Calculated properties

NaMnPd$_2$O$_6$ [C2/m, monoclinic] was studied in r2SCAN+U, where its mass density equals 4.82 g/cm³.
Within PET-OMat-S+D3(BJ) (machine-learned potential), $\mathrm{Te_{Cl}}$ in caesium silver antimony chloride (Cs$_2$AgSbCl$_6$) [I4/mmm, tetragonal] (substituted fraction x = 1/18) is found to have a substitution energy E$_{sub}$ of 2.9 eV.
Within DFT (PBE), BaAs [P4$_1$2$_1$2, tetragonal] is found to have a mass density of 4.63 g/cm³ and a cohesion energy of 3.48 eV/atom.
CsTlAlF$_5$ [P$\bar{6}$m2, hexagonal] was studied in DFT (r2SCAN), where its mass density equals 4.99 g/cm³, its energy relative to competing phases equals 41 meV/atom and its cohesion energy equals 4.53 eV/atom.
hexagonal niobium diboride (ε_[11$\bar{2}$0] = +1%, uniaxial) was studied in DFT (r2SCAN), where its electronic DOS in a window of about ±0.2 eV centered on the Fermi energy equals 0.332 states/eV per atom, its ⟨v$_F$⟩ equals 8.399 10⁵ m/s, its directionally averaged bare plasma frequency equals 8.514 eV, its direction-averaged resistivity scaling figure of merit (ρ$_{0λ}$) equals 6.228 10⁻¹⁶ Ω m², its elastic strain energy equals 1.488 meV/atom and its axial stress under uniaxial loading (tensile positive) equals 5.163 GPa.
PbSb2O6 [P-31m] was studied in r2SCAN+rVV10, where its magnetic moment per atom equals 0.0 Bohr magnetons per atom.
MoIrPtAl$_7$ [I4mm, tetragonal] was studied in DFT (r2SCAN), where its mean atomic volume equals 16 Å3/atom.
ordered HgSe$_{0.5}$Te$_{0.5}$ [R3m, rhombohedral] was studied in DFT (PBEsol) (remark: without LO-TO splitting), where its highest optical phonon frequency at Γ equals 160 cm⁻¹.
Within r2SCAN+U, MnV2O7 [C2/m] is found to have a magnetic moment per atom of 0.0 Bohr magnetons per atom.
Within r2SCAN+rVV10, UOSe [P4/nmm] is found to have a magnetic moment per atom of 0.7 Bohr magnetons per atom.
Within LDA+SOC, Ta$_3$HfC$_4$ [P4/mmm, tetragonal] (lattice fixed to that of Ta$_3$TiC$_4$) is found to have an electronic DOS in a window of about ±0.2 eV centered on the Fermi energy of 0.302 states/eV per atom.
Within DFT (r2SCAN), Ac$_2$PI [R$\bar{3}$m, rhombohedral] (wavelength: 633, thickness: 10) is found to have a chroma of 31, a fraction of incident solar radiation absorbed by a flat surface of 52 %, a daylight transmittance at a film thickness of 10 nm of 67 %, a width of the photon-energy interval showing hyperbolic behaviour of 0.56 eV and a polarization contrast in reflectance at 633 nm of 10 points.